Formula & Space group & System & Functional & MLIP-based SCPH lowest static phonon frequency of the superlattice at 300 K [cm-1] & Lowest static phonon frequency among unit-cell-doubling modes at 300 K from SCPH using a machine-learning interatomic potential [cm-1] & Anharmonicity measure σ including zero-point motion at 300 K from SCPH with a machine-learned potential & Vibrational free energy at 300 K from SCPH with a machine-learned potential [meV atom⁻¹] & SCPH stabilisation temperature with a machine-learned force field [K] & Anharmonicity score at 300 K for classical nuclei from SCPH with an ML potential \\
\hline
Ca$_2$YSe$_3$ & P$\bar{3}$m1 & temperature: 300 & PET-OMAD, anharmonic (SCPH), on a structure that the potential relaxed and DFT didn't & 46 & 46 & 0.22 & -28.6 & 0.0 & 0.22 \\